{"formula": "KNaCd2Bi2", "sg": "No. 38", "xc": "r2SCAN", "total magnetic moment [μB per formula unit]": 0.00}